Simulation summary

When Al5P2AsSb2 (space group Cc) is calculated with DFT-HSE06, the unit-cell volume is 965.2 Å³, the number of atoms in the cell is 40 and the volume per atom is 24.13 Å³.

When HfSiO4 (space group P2) is calculated with DFT-PBEsol, the unit-cell volume is 277.1 Å³ and the number of formula units Z is 3.

We ran MACE-MPA-0 (machine-learned potential) on Li2TaVO6 (space group R3) and found that its unit-cell volume (hexagonal axes, 30 atoms) is 310.5 Å³.

We ran r2SCAN+D3(BJ)-ATM on As2SSeBrCl (space group Pm) and found that its unit-cell volume (Z = 2) is 291.9 Å³ and its volume per atom is 24.33 Å³.

We ran DFT-PBEsol on ZnAl2O4 spinel (space group Fd-3m) and found that its unit-cell volume is 533.9 Å³ and its number of atoms in the cell is 56.

We ran r2SCAN+rVV10 on ScPtGe2As5 (space group P4/nmm) and found that its unit-cell volume is 352.3 Å³ and its number of formula units Z is 2.

We ran r2SCAN+D4 on BaMg (space group P4/mmm) and found that its unit-cell volume is 83.11 Å³ and its number of formula units Z is 1.

We ran DFT-r2SCAN on La₅B₄N₉ (space group #57) and found that its unit-cell volume is 954.0 Å³, its number of formula units Z is 4 and its volume per atom is 13.25 Å³.